Calculations on tetragonal Co4PdPt3 in P4mm with HLE17 yield a total magnetic moment per atom of 1.09 μB/atom.
Calculations on In2Se2S in P61 with HSE06 yield a total magnetic moment per atom of 0.00 μB/atom.
With r2SCAN, we obtain for orthorhombic Sc2Mg5O8 in Immm a total magnetic moment per atom of 0.00 μB/atom.
With r2SCAN, we obtain for monoclinic Sc3Mn3S8 in C2/m a total magnetic moment per atom of 0.00 μB/atom.
Calculations on rhombohedral Mn2MgF6 in R-3 with PBEsol+SOC yield a total magnetic moment per atom of 1.11 μB/atom.
With PBEsol, we obtain for tetragonal Sn2ZnNi9 in P4/mmm a total magnetic moment per atom of 0.12 μB/atom.
With r2SCAN, we obtain for MnFe3Al2 in Cmmm a total magnetic moment per atom of 1.71 μB/atom.
With r2SCAN, we obtain for orthorhombic Zn12CuMn2 in Pmmm a total magnetic moment per atom of 0.00 μB/atom.
With HSE06, we obtain for LaVI5O16 in P21/c a total magnetic moment per atom of 0.04 μB/atom.
Calculations on hexagonal VBaSe3 with r2SCAN yield a total magnetic moment per atom of 0.20 μB/atom.
Calculations on tetragonal Al5CoRh4 in P4/mmm with HISS yield a total magnetic moment per atom of 0.11 μB/atom.
Calculations on Pu2Te4O11Cl2 in P-1 with r²SCAN+U yield a total magnetic moment per atom of 0.00 μB/atom.